{"formula": "RhBiO3", "sg": "Cmcm", "xc": "DFT-r2SCAN", "average QTAIM atomic volume of Bi [Å3]": 16.0, "average QTAIM atomic volume of Rh [Å3]": 12.1, "average QTAIM atomic volume of O [Å3]": 10.9}
{"formula": "AlCuLa2S5", "sg": "Cmc21", "xc": "DFT-r2SCAN", "average QTAIM atomic volume of La [Å3]": 20.3, "average QTAIM atomic volume of Cu [Å3]": 13.3, "average QTAIM atomic volume of Al [Å3]": 5.2, "average QTAIM atomic volume of S [Å3]": 26.4}
{"formula": "TaInS2", "sg": "P63/mmc", "xc": "DFT-r2SCAN", "average QTAIM atomic volume of In [Å3]": 27.0, "average QTAIM atomic volume of Ta [Å3]": 12.9, "average QTAIM atomic volume of S [Å3]": 21.9}
{"formula": "FeRh2Si", "sg": "P4/mmm", "xc": "DFT-r2SCAN", "average QTAIM atomic volume of Rh [Å3]": 16.0, "average QTAIM atomic volume of Fe [Å3]": 11.3, "average QTAIM atomic volume of Si [Å3]": 8.6}
{"formula": "Mn3V2Zr", "sg": "P4/mmm", "xc": "DFT-r2SCAN", "average QTAIM atomic volume of Zr [Å3]": 17.3, "average QTAIM atomic volume of V [Å3]": 12.4, "average QTAIM atomic volume of Mn [Å3]": 16.6}
{"formula": "Sn2AuBaGe", "sg": "I4mm", "xc": "DFT-r2SCAN", "average QTAIM atomic volume of Ba [Å3]": 27.4, "average QTAIM atomic volume of Au [Å3]": 28.1, "average QTAIM atomic volume of Sn [Å3]": 26.2, "average QTAIM atomic volume of Ge [Å3]": 24.4}
{"formula": "PuAuK2O6", "sg": "I4/mmm", "xc": "r2SCAN+U", "average QTAIM atomic volume of K [Å3]": 18.9, "average QTAIM atomic volume of Au [Å3]": 17.0, "average QTAIM atomic volume of Pu [Å3]": 12.9, "average QTAIM atomic volume of O [Å3]": 14.5}
{"formula": "Al3Bi5Cl12", "sg": "R-3c", "xc": "r2SCAN+rVV10", "average QTAIM atomic volume of Bi [Å3]": 34.1, "average QTAIM atomic volume of Al [Å3]": 4.5, "average QTAIM atomic volume of Cl [Å3]": 32.6}
{"formula": "ordered Zr0.5Ti1.5Co", "sg": "Cmcm", "xc": "DFT-r2SCAN", "average QTAIM atomic volume of Zr [Å3]": 17.0, "average QTAIM atomic volume of Ti [Å3]": 12.8, "average QTAIM atomic volume of Co [Å3]": 19.2}
{"formula": "PdNiBaO4", "sg": "Imma", "xc": "r2SCAN+U", "average QTAIM atomic volume of Ba [Å3]": 24.6, "average QTAIM atomic volume of Ni [Å3]": 10.7, "average QTAIM atomic volume of Pd [Å3]": 12.0, "average QTAIM atomic volume of O [Å3]": 12.4}
{"formula": "CaYCuS3", "sg": "Pnma", "xc": "DFT-r2SCAN", "average QTAIM atomic volume of Ca [Å3]": 13.3, "average QTAIM atomic volume of Y [Å3]": 14.5, "average QTAIM atomic volume of Cu [Å3]": 12.9, "average QTAIM atomic volume of S [Å3]": 26.1}
{"formula": "Ti4Cu3LaO12", "sg": "Im-3", "xc": "r2SCAN+U", "average QTAIM atomic volume of La [Å3]": 15.6, "average QTAIM atomic volume of Cu [Å3]": 10.2, "average QTAIM atomic volume of Ti [Å3]": 6.8, "average QTAIM atomic volume of O [Å3]": 11.3}
{"formula": "In2LaLiCl6", "sg": "C2/m", "xc": "r2SCAN+rVV10", "average QTAIM atomic volume of Li [Å3]": 3.7, "average QTAIM atomic volume of La [Å3]": 20.4, "average QTAIM atomic volume of In [Å3]": 31.7, "average QTAIM atomic volume of Cl [Å3]": 31.7}
{"formula": "Fe3SnV2(PO4)6", "sg": "P1", "xc": "r2SCAN+U", "average QTAIM atomic volume of Fe [Å3]": 7.5, "average QTAIM atomic volume of Sn [Å3]": 9.5, "average QTAIM atomic volume of V [Å3]": 10.4, "average QTAIM atomic volume of P [Å3]": 2.8, "average QTAIM atomic volume of O [Å3]": 15.2}
{"formula": "PtTe", "sg": "Cmcm", "xc": "DFT-r2SCAN", "average QTAIM atomic volume of Pt [Å3]": 20.8, "average QTAIM atomic volume of Te [Å3]": 23.8}
{"formula": "Tl2CaNb2O7", "sg": "C2/m", "xc": "r2SCAN+rVV10", "average QTAIM atomic volume of Tl [Å3]": 26.0, "average QTAIM atomic volume of Ca [Å3]": 12.2, "average QTAIM atomic volume of Nb [Å3]": 8.8, "average QTAIM atomic volume of O [Å3]": 13.4}
{"formula": "Na2GeP2", "sg": "Ibam", "xc": "DFT-r2SCAN", "average QTAIM atomic volume of Na [Å3]": 10.6, "average QTAIM atomic volume of Ge [Å3]": 16.7, "average QTAIM atomic volume of P [Å3]": 38.8}
{"formula": "Zr3Cu2Zn", "sg": "Fd-3m", "xc": "DFT-r2SCAN", "average QTAIM atomic volume of Zr [Å3]": 18.7, "average QTAIM atomic volume of Cu [Å3]": 16.2, "average QTAIM atomic volume of Zn [Å3]": 15.1}
{"formula": "C16Cl6F4", "sg": "P21/c", "xc": "r2SCAN+rVV10", "average QTAIM atomic volume of C [Å3]": 8.6, "average QTAIM atomic volume of Cl [Å3]": 27.3, "average QTAIM atomic volume of F [Å3]": 14.3}
{"formula": "Sr3NiIn3", "sg": "C2/m", "xc": "DFT-r2SCAN", "average QTAIM atomic volume of Sr [Å3]": 22.6, "average QTAIM atomic volume of Ni [Å3]": 24.1, "average QTAIM atomic volume of In [Å3]": 40.7}
{"formula": "IrRhTiMg", "sg": "F-43m", "xc": "DFT-r2SCAN", "average QTAIM atomic volume of Mg [Å3]": 4.8, "average QTAIM atomic volume of Ti [Å3]": 9.0, "average QTAIM atomic volume of Rh [Å3]": 20.2, "average QTAIM atomic volume of Ir [Å3]": 24.2}
{"formula": "CrVC", "sg": "P21/c", "xc": "DFT-r2SCAN", "average QTAIM atomic volume of V [Å3]": 10.1, "average QTAIM atomic volume of Cr [Å3]": 10.7, "average QTAIM atomic volume of C [Å3]": 10.6}
{"formula": "Zr4NbFe5", "sg": "P4/mmm", "xc": "DFT-r2SCAN", "average QTAIM atomic volume of Zr [Å3]": 14.3, "average QTAIM atomic volume of Nb [Å3]": 15.1, "average QTAIM atomic volume of Fe [Å3]": 17.1}
{"formula": "Ta5RuRh4", "sg": "P4/mmm", "xc": "DFT-r2SCAN", "average QTAIM atomic volume of Ta [Å3]": 13.8, "average QTAIM atomic volume of Ru [Å3]": 17.1, "average QTAIM atomic volume of Rh [Å3]": 17.7}